TiIrAg2 in P4/mmm
functional: hybrid DFT (HSE06)
remark: another spin order may be lower
total spin moment: 1.07 μB per formula unit

TiTa2WReB4C3 in P3m1
functional: DFT (r2SCAN)
total magnetic moment per formula unit: 0.00 μB

CoPd2 in Immm
functional: DFT (r2SCAN)
net magnetic moment: 2.74 μB per formula unit

TlLuTe2 in R-3m
functional: r2SCAN+rVV10
net moment per formula unit: 0.00 μB

TiBe2C2 in P-3m1
functional: DFT (r2SCAN)
total magnetic moment per formula unit: 0.00 μB

NiI3 in C2/m
functional: r2SCAN+U+rVV10
total magnetic moment: 1.8 μB per formula unit

Sc2ZrAs2 in P4/mbm
functional: DFT (r2SCAN)
net magnetic moment: 0.00 μB per formula unit

NiCl2 in C2/m
functional: optB86b-vdW
remark: not the ground state
net moment per formula unit: 0.00 μB

V5Mn4Al2Si in P-3m1
functional: DFT (r2SCAN)
magnetic moment: 9.16 μB/formula unit

LaGdCuO4 in Cmcm
functional: DFT (r2SCAN)
magnetic moment per formula unit: 0.00 μB

InCrCl3 in C2/c
functional: r2SCAN+U
net moment per formula unit: 4.0 μB

NiFeHfO5 in P-1
functional: r2SCAN+U
remark: the magnetic order is undecided
magnetic moment: 4.0 μB/formula unit